Simulation summary

Within DFT (LDA), TiCoPtZn (F-43m) (remark: not the ground state) is found to have a unit cell volume of 206.4 Å³ and a number of formula units Z of 4. Within PBE+D3(BJ), titanium disulfide (P3̄m1) is found to have a unit cell volume (Z = 1) of 53.78 Å³.